Computed values

- CaZn2 (space group P63/mmc): r2SCAN coherence length ξ of the defect-free superconductor calculated with the r2SCAN functional 1644 nm, λL (clean limit, r2SCAN) 50 nm, λep⟨(ħω)²⟩ with the r²SCAN functional 94 meV², ω_log (r2SCAN) 13.2 meV